Computed values

Hf3SiO8 (I-42m, No. 121) by r2SCAN meta-GGA => surface energy of the most stable (001) termination 1.36 J/m2